DFT results

1. hcp rhenium (Re): r²SCAN CV at 50 K 8.7 J/(mol K), CV at 100 K 18.2 J/(mol K), CV at 200 K 22.9 J/(mol K), CV at 298 K 24.0 J/(mol K), CV at 600 K 24.7 J/(mol K), CV at 1000 K 24.9 J/(mol K); vs experiment: heat capacity 6.14 cal/(mol K) (hcp)
2. Mg2SrO3 (P-3m1): PET-OMAD-S (machine-learned potential) 298.15 K entropy 117.36 J/(mol K)
3. Ag2SbTe2 (P-1): r²SCAN+rVV10 formation energy relative to the convex hull 80 meV per atom, cohesive energy of the solid 2.84 eV per atom, D(EF) 0.009 per eV per atom, bare electronic specific heat coefficient γ 0.10 mJ/(mol K²), calculated density 7.00 g/cm3, ΔHf (incl. SOC) -0.008 eV per atom
4. Pt8CuGa2 (C2/m): r²SCAN formation energy relative to the convex hull 79 meV per atom, cohesive energy of the solid 5.31 eV per atom, D(EF) 0.74 per eV per atom, bare electronic specific heat coefficient γ 19.1 mJ/(mol K²), calculated density 17.95 g/cm3, ΔHf (incl. SOC) -0.290 eV per atom